First-principles data

When a neutral Nd vacancy in NdIr2Si2 in I4/mmm (Nd-rich) is calculated with DFT-r2SCAN, the defect formation energy (no ionic relaxation) is 4.43 eV and the change in net magnetisation with 4f moments omitted is 0.0 μ_B.